First-principles data

cubic SnCsBr3 in #221 by rSCAN -> volume of the conventional unit cell 199.2 Å³, number of formula units Z 1
NbTaLi2O6 in #146 by revPBE -> unit cell volume (hexagonal axes) 337.4 Å³, number of formula units Z 3
GaAl3InSb5 in #8 by DFT (r2SCAN) -> unit cell volume (20 atoms) 608.9 Å³
SiC3 in #115 by MEAM (force field) -> unit cell volume 27.86 Å³, number of atoms in the cell 4, volume per atom 6.966 Å³
Ga4FeMo in #22 by DFT (r2SCAN) -> volume of the unit cell (Z = 4) 350.4 Å³
V4Ag11KO16 in #61 by r²SCAN+D3 -> cell volume (Z = 4) 1786 Å³
ZrSi2N4 in P21/m by DFT (PBE) -> unit cell volume (14 atoms) 176.7 Å³
Ti2InYO7 in #74 by DFT (r2SCAN) -> volume of the conventional unit cell (44 atoms) 503.7 Å³, volume per atom 11.45 Å³
GeHfO4 in #187 by DFT (PBEsol) (remark: doubtful) -> cell volume 308.3 Å³, number of formula units Z 2
Re2Ti2S7Te in #6 by DFT (LDA) -> volume of the conventional unit cell 213.3 Å³, number of formula units Z 1, volume per atom 17.78 Å³
TlCrSe2O8 in #147 by r²SCAN+rVV10 -> unit-cell volume 173.5 Å³, number of atoms in the cell 12, volume per atom 14.46 Å³
ZnCs2F5 in #123 by MS-B86bl -> unit-cell volume (Z = 1) 188.6 Å³
SbGe2 in #3 by DFT (PBE) -> cell volume V (Z = 4) 273.6 Å³, volume per atom 22.80 Å³
Al5NiMn4 in #123 by DFT (r2SCAN) -> cell volume V 134.1 Å³, number of formula units Z 1, volume per atom 13.41 Å³
W2Sr2N5 in #12 by DFT (PBEsol) -> unit cell volume 277.2 Å³, number of atoms in the cell 18, volume per atom 15.40 Å³
Zn3ScLa2 in #194 by DFT (r2SCAN) -> unit cell volume 275.6 Å³, number of atoms in the cell 12
GaAuSe2 in #121 by r²SCAN+rVV10 -> volume of the conventional unit cell (Z = 4) 413.3 Å³
BiSnHgSb in #24 by hybrid DFT (HSE06) -> cell volume (16 atoms) 582.6 Å³
Ti6O in P-31m by vdW-DF-C09 -> unit cell volume 104.0 Å³, number of atoms in the cell 7, volume per atom 14.86 Å³
HgSiNP in #156 by MACE-MPA-0 (machine-learned potential) -> cell volume V 71.30 Å³, number of atoms in the cell 4, volume per atom 17.82 Å³
Cu3Gd3Sb4 in #220 by PBE+U -> volume of the unit cell 904.8 Å³, number of atoms in the cell 40
MoMgO4 in #141 by DFT (PBEsol) -> unit-cell volume 299.5 Å³, number of atoms in the cell 24
Ni3Mn2Rh3Fe8 in #38 by DFT (PBEsol) (remark: doubtful) -> cell volume 364.6 Å³, number of formula units Z 2
NbBiO4 in #36 by hybrid DFT (HSE06) -> cell volume V (Z = 4) 333.7 Å³, volume per atom 13.90 Å³
Cr3ZnNiO8 in #36 by PBE+U -> conventional cell volume 563.7 Å³, number of atoms in the cell 52, volume per atom 10.84 Å³
Bi2Al2Ca in #166 by PET-OMAD-S (machine-learned potential) -> unit-cell volume (hexagonal axes, 15 atoms) 446.8 Å³
Cd2Zn2S3Te in P3m1 by DFT (r2SCAN) -> unit cell volume 196.3 Å³, number of formula units Z 1, volume per atom 24.54 Å³
Pt3S4 in #223 by DFT (r2SCAN) -> cell volume (14 atoms) 275.8 Å³, volume per atom 19.70 Å³
PbF4 in #139 by r²SCAN+rVV10 -> volume of the conventional unit cell (Z = 2) 141.2 Å³
AlTaHf2C4 in #47 by SevenNet-l3i5 (machine-learned potential) -> volume of the unit cell (Z = 1) 93.08 Å³
Ge4SSe2Te in Pm by rev-vdW-DF2 -> conventional cell volume (8 atoms) 193.0 Å³
CdHgSe2 in #156 by Stillinger-Weber (force field) -> unit cell volume 111.7 Å³, number of atoms in the cell 4, volume per atom 27.91 Å³